Computed values

| formula | space group | method | result |
|---|---|---|---|
| GeNb$_{2}$O$_{6}$ | C2/c, monoclinic | r2SCAN | electric field gradient V$_{zz}$ at Ge -16.6 ×10²¹ V/m²; asymmetry parameter of the electric field gradient at Ge 0.86; magnitude of e²qQ/h at the Ge site 78.6 MHz; highest ν$_{NQR}$(Ge) 12.3 MHz; electric field gradient V$_{zz}$ at Nb 5.64 ×10²¹ V/m²; asymmetry parameter of the electric field gradient at Nb 0.18 |
| ILi$_{2}$Na$_{3}$O$_{6}$ | C2/m, monoclinic | r2SCAN | electric field gradient V$_{zz}$ at Li -0.25 ×10²¹ V/m²; asymmetry parameter of the electric field gradient at Li 0.76; magnitude of e²qQ/h at the Li site 0.237 MHz; highest ν$_{NQR}$(Li) 0.130 MHz; electric field gradient V$_{zz}$ at I 2.90 ×10²¹ V/m²; asymmetry parameter of the electric field gradient at I 0.05 |
| CuPd$_{3}$Si$_{4}$Y$_{2}$ | P$\bar{4}$m2, tetragonal | r2SCAN | electric field gradient V$_{zz}$ at Y 3.14 ×10²¹ V/m²; asymmetry parameter of the electric field gradient at Y 0.22; electric field gradient V$_{zz}$ at Cu -0.61 ×10²¹ V/m²; asymmetry parameter of the electric field gradient at Cu 0.00; magnitude of e²qQ/h at the Cu site 3.22 MHz; highest ν$_{NQR}$(Cu) 1.61 MHz |
| BiEu$_{2}$Na$_{3}$Sb$_{2}$Sr | Amm2, orthorhombic | r2SCAN+rVV10 | electric field gradient V$_{zz}$ at Sb 0.89 ×10²¹ V/m²; asymmetry parameter of the electric field gradient at Sb 0.14; magnitude of e²qQ/h at the Sb site 11.6 MHz; highest ν$_{NQR}$(Sb) 3.48 MHz |